DFT results

Within DFT-r2SCAN, VPd6Au (space group P4/mmm) is found to have an electronic density of states N(E_F) with SO coupling of 0.99 per eV per atom.
Pt2V3Nb3 (space group R32, no. 155) was studied in DFT-r2SCAN, where its electronic density of states N(E_F) with SO coupling equals 0.89 per eV per atom and its cohesive energy per atom with spin-orbit coupling (SOC) equals 5.86 eV atom⁻¹.